Computed values

[r2SCAN+rVV10] SrCuBi [P63/mmc]: unit cell volume = 162.8 Å³, number of atoms in the cell = 6
[r2SCAN+rVV10] KHg(CN)3 [Cmcm]: unit cell volume = 585.0 Å³, number of formula units Z = 4, volume per atom = 18.28 Å³
[PET-MAD-S 1.6 (machine-learned potential)] K2Al2Po3Te [Fmm2]: unit cell volume (32 atoms) = 1102 Å³
[r2SCAN meta-GGA] Tl4C2Se5S [P1]: unit cell volume (12 atoms) = 332.9 Å³
[DFT (PBEsol)] GeSe2 (germanium(IV) selenide) [Fdd2]: unit cell volume = 2079 Å³, number of formula units Z = 24
[r2SCAN+D3(BJ)] ZnSbI [Cmcm]: unit cell volume = 405.5 Å³, number of atoms in the cell = 12
[DFT (PBEsol)] Cu2PdH2 [I4/mmm]: unit cell volume (Z = 2) = 86.17 Å³, volume per atom = 8.617 Å³
[r2SCAN meta-GGA] CSi5 [I-4m2]: unit cell volume (12 atoms) = 197.8 Å³
[r2SCAN+rVV10] Pd3BrCl5 [P1]: unit cell volume = 419.2 Å³, number of atoms in the cell = 18, volume per atom = 23.29 Å³
[MACE-MPA-0 (machine-learned potential)] ZrSiC2 [R3m]: unit cell volume (hexagonal axes) = 161.3 Å³, number of atoms in the cell = 12, volume per atom = 13.44 Å³
[DFT (PBE)] PrNi3Ge2 [P6/mmm]: unit cell volume = 94.74 Å³, number of formula units Z = 1, volume per atom = 15.79 Å³
[DFT (PBE)] UPd2Si2 [I4/mmm]: unit cell volume (10 atoms) = 170.1 Å³
[r2SCAN meta-GGA] cubic Laves phase LaMg2: unit cell volume = 680.2 Å³, number of formula units Z = 8
[DFT (PBEsol)] PtPd4Bi [C2/m]: unit cell volume = 192.9 Å³, number of atoms in the cell = 12
[r2SCAN meta-GGA] Ca3MoO6 [R-3c]: unit cell volume (hexagonal axes, 60 atoms) = 807.6 Å³
[r2SCAN meta-GGA] MgZnO2 [P63mc]: unit cell volume = 94.66 Å³, number of formula units Z = 2
[r2SCAN meta-GGA] Al3SiCN3 [Pm]: unit cell volume = 83.09 Å³, number of atoms in the cell = 8
[DFT (PBE)] SiO2 (silicon(IV) oxide) [I-4m2]: unit cell volume (30 atoms) = 641.1 Å³, volume per atom = 21.37 Å³
[MACE-MPA-0 (machine-learned potential)] SnSSe [Cc]: unit cell volume (Z = 4) = 375.2 Å³
[r2SCAN+U] CsPuO4 [P21/c]: unit cell volume = 442.8 Å³, number of atoms in the cell = 24
[r2SCAN meta-GGA] BaSrMgWO6 [P4/nmm]: unit cell volume (20 atoms) = 256.8 Å³
[PET-OMAD-S (machine-learned potential)] InAlNSb [P3m1]: unit cell volume (Z = 1) = 85.55 Å³, volume per atom = 21.39 Å³
[r2SCAN+U+rVV10] Mg8Mn3O11 [R-3m]: unit cell volume (hexagonal axes, 66 atoms) = 639.5 Å³
[r2SCAN meta-GGA] Na4GaGe [P4/nmm]: unit cell volume (Z = 2) = 357.6 Å³
[DFT (PBEsol)] LiCu4Ge [F-43m]: unit cell volume = 310.1 Å³, number of atoms in the cell = 24
[PET-OMAD-S+D3(BJ) (machine-learned potential)] AlGa3B4N4As4 [P-6m2]: unit cell volume = 240.2 Å³, number of formula units Z = 1
[DFT (PBEsol)] CuHg2AlSe4 [I-4]: unit cell volume (Z = 2) = 395.9 Å³, volume per atom = 24.74 Å³
[PET-OMat-S (machine-learned potential)] TiCoSi [P-62m]: unit cell volume (9 atoms) = 116.7 Å³
[PET-OMAD-S (machine-learned potential)] P2Se3 (diphosphorus triselenide) [P21/m]: unit cell volume = 213.2 Å³, number of atoms in the cell = 10
[SCAN+rVV10] SrCaTiPtO6 [I-4]: unit cell volume = 233.5 Å³, number of atoms in the cell = 20
[PET-MAD-S 1.6 (machine-learned potential)] TaSnS2 [P63/mmc]: unit cell volume = 168.9 Å³, number of formula units Z = 2
[DFT (PBEsol)] Ge2Si7C [Imm2]: unit cell volume (20 atoms) = 367.6 Å³, volume per atom = 18.38 Å³